* Hg6S2Se3Te (P3m1, trigonal): LDA unit-cell volume 331.0 Å³, number of formula units Z 1
* TiMo3S5Te3 (P3m1): LDA cell volume V (12 atoms) 234.1 Å³
* Cu4BiO4 (P1, triclinic): r2SCAN+rVV10 unit cell volume 962.6 Å³, number of formula units Z 8, volume per atom 13.37 Å³
* Pd2SrGe2 (I4/mmm, tetragonal): PBE cell volume V (Z = 2) 204.0 Å³
* LuCsGeO4 (Pna21, orthorhombic): r2SCAN unit cell volume 579.3 Å³, number of formula units Z 4
* FeTcSi (P3m1, trigonal): r2SCAN unit cell volume (6 atoms) 74.16 Å³, volume per atom 12.36 Å³
* Ca4OS3 (Pmn21, orthorhombic): PBEsol cell volume V (16 atoms) 391.3 Å³
* CsBrF (P4/mmm, tetragonal): optB86b-vdW cell volume 87.75 Å³, number of atoms in the cell 3
* ScS (P63/mmc, hexagonal): PBEsol unit cell volume 69.45 Å³, number of atoms in the cell 4
* Rb4N9I (Im-3, cubic): r2SCAN+rVV10 volume of the conventional unit cell (28 atoms) 594.4 Å³
* LuTeI (P3m1, trigonal): r2SCAN+rVV10 unit cell volume (Z = 1) 107.7 Å³
* ordered W0.6Mo0.4 (Fmmm, orthorhombic): PBEsol unit-cell volume 311.6 Å³, number of atoms in the cell 20
* D022 VPd3 (I4/mmm): PBEsol unit cell volume (Z = 2) 112.1 Å³
* AlTi2Mo (Fm-3m, cubic): PBEsol volume of the unit cell 248.7 Å³, number of atoms in the cell 16
* FeMg2F6 (Fm-3m, cubic): PBEsol cell volume (Z = 4) 413.2 Å³, volume per atom 11.48 Å³
* TiNiSi-type SnPdLa: PBEsol volume of the conventional unit cell (12 atoms) 283.4 Å³, volume per atom 23.62 Å³